DFT results

[PET-OMat-S (machine-learned potential)] orthorhombic MgAg2 (Immm) (remark: doubtful): volume of the conventional unit cell (Z = 2) = 109.0 Å³, volume per atom = 18.17 Å³
[r²SCAN-L] PbTe (Cmcm): volume of the conventional unit cell = 284.8 Å³, number of formula units Z = 4, volume per atom = 35.61 Å³